First-principles data

Q: What does r2SCAN give for Tl3NbO4 (Imm2)?
A: The m_e* (DOS) is 2.1 m_e, the 300 K effective density of conduction-band states N_C is 7.9e+19 cm^-3, the energy distance from the lowest conduction band to the next is 1.15 eV, the m_h* is 1.1 m_e, the DOS effective mass m*_DOS (holes) is 1.8 m_e and the valence band effective density of states N_v at 300 K is 5.9e+19 cm^-3.

Task: estimate the r2SCAN result for Au2PdSrGe (Imm2, No. 44).
Answer: Re(ε) at 633 nm -3.5 and ε_2 at 633 nm 14

Task: estimate the r2SCAN+rVV10 result for C2H5BrN6PbS (P2_1/c, No. 14).
Answer: hole effective mass along [010] 2.6 m_e, m_h at 20° to the (001) plane normal 10 m_e and effective hole mass 11° away from the [10−1] direction 28 m_e

Task: estimate the r2SCAN result for Zn2Au4La3 (Amm2, No. 38).
Answer: shear modulus G 23.2 GPa, E-modulus 63.3 GPa, Poisson coefficient 0.37, crystallographic density D_x 10.5 g/cm3, incompressibility K 78.7 GPa and universal elastic anisotropy index 0.53

Q: What does r2SCAN give for the (10-12) surface of V5P3 (P63/mcm) (ending in P over V)?
A: The mean tensile surface stress (τ_11 + τ_22)/2 is 1.6 N/m.

Task: estimate the HSE06 result for C2H7NaO4S2 (Pna21).
Answer: calculated energy band gap 5.76 eV

Task: estimate the r2SCAN result for Cs2NiFeC6N6 (Fm-3m, No. 225).
Answer: average frequency weighted by the Cs partial VDOS 44 cm^-1, average frequency weighted by the Ni partial VDOS 207 cm^-1, average frequency weighted by the Fe partial VDOS 360 cm^-1, average frequency weighted by the C partial VDOS 739 cm^-1 and average frequency weighted by the N partial VDOS 563 cm^-1

Task: estimate the PBEsol result for AgCsBr2F (I4/mmm, No. 139).
Answer: atomic volume 27.7 A^3/atom

Q: What does r2SCAN give for YBiO4 (P21/c) (at 300 K)?
A: The κ_L is 2.7 W/m-K, the isotopically pure lattice thermal conductivity is 2.7 W/m-K, the phonon thermal conductivity κ_ph in grains of size 100 nm is 2.1 W/m-K, the phonon thermal diffusivity D_ph is 1.1 mm²/s, the volumetric specific heat at constant volume is 2.46 MJ/(m³ K) and the heat-capacity-weighted relative anharmonic linewidth (% of phonon frequency) is 2.6.

Task: estimate the r2SCAN result for amorphous Si58H42 at 1.797 g/cm³ (remark: a learned potential made the glass).
Answer: dielectric constant κ (static) 9.342

Q: What does r2SCAN give for CaPbGeO5 (C2/c)?
A: The mean Bader effective charge Q_B of Ca is 1.66 e, the mean Bader effective charge Q_B of Pb is 2.22 e, the mean Bader effective charge Q_B of Ge is 2.43 e and the mean Bader effective charge Q_B of O is -1.26 e.

Q: What does HSE06 give for a defect pair of a Nb-on-W substitution and an O-on-S substitution in 2H-WS2 (P6_3/mmc, No. 194) (remark: shallow levels aren't counted)?
A: The only thermodynamically stable charge state is -1 e.

Task: estimate the r2SCAN and r2SCAN+rVV10 result for ZrP2S6 (Fdd2, No. 43).
Answer: max. EO coefficient r_ij 5.81 pm/V, (n³r)_max 76.0 pm/V and maximum n³r/ε with ε along the applied field 7.95 pm/V

Q: What does r2SCAN give for the (10-13) surface plane of WSc2C2N (P6_3/mmc, No. 194)?
A: The E_surf is 2.12 J m⁻².

Task: estimate the r2SCAN result for Al4V2Hf (I4/mmm, No. 139).
Answer: bulk modulus B 126 GPa

Q: What does PET-OMat-S (machine-learned potential) give for V2Ta3TiN6 (R32, No. 155)?
A: The Voigt–Reuss–Hill shear modulus is 151.9 GPa, the isotropic Young's modulus in the Voigt–Reuss–Hill (VRH) scheme is 394.6 GPa, the C11 is 548.1 GPa, the C12 is 213.3 GPa, the C13 is 204.0 GPa and the C33 is 603.3 GPa.

Q: What does r2SCAN give for Ta3SnB2 (P63/mmc)?
A: The shear modulus G is 113 GPa, the E-modulus is 283 GPa, the Poisson coefficient is 0.26, the crystallographic density D_x is 12.8 g/cm3, the incompressibility K is 194 GPa and the universal elastic anisotropy index is 0.29.

Q: What does r2SCAN give for Ti7ZrBa8O24 (I4mm, No. 107)?
A: The m_e* is 0.75 m_e.

Task: estimate the vdW-DF3-opt2 result for ZrTe2 (R-3m, No. 166) (+1.2% uniaxial strain along [11-20]).
Answer: mean density of states in a window of roughly ±0.2 eV centred on E_F 0.307 states/eV per atom, average Fermi velocity 5.036 10⁵ m/s, energy difference ΔE with respect to the unstrained lattice 0.759 meV per atom and axial stress under uniaxial loading (tensile positive) 0.665 GPa

Q: What does HSE06 give for TiTe3 (Cmcm)?
A: The calculated band gap including spin-orbit coupling is 0.00 eV.

Q: What does r2SCAN give for Pt5MoV4 (P4/mmm, No. 123)?
A: The shear modulus G is 137 GPa, the E-modulus is 338 GPa, the Poisson coefficient is 0.23, the crystallographic density D_x is 14.7 g/cm3, the incompressibility K is 212 GPa and the universal elastic anisotropy index is 1.0.

Q: What does r2SCAN+U give for WVMg2O6 (P1, No. 1)?
A: The formation energy from the elements is -2.59 eV atom⁻¹.

Q: What does HSE06 give for NaCs2SbO4 (I-4, No. 82) (at 1.5 GPa)?
A: The atomic volume is 21.1 A^3/atom.

Task: estimate the HISS result for HgCdS2 (R3m, No. 160) (at 1.5 GPa).
Answer: softest optical mode frequency at q = 0 (negative if unstable) 24.60 cm^-1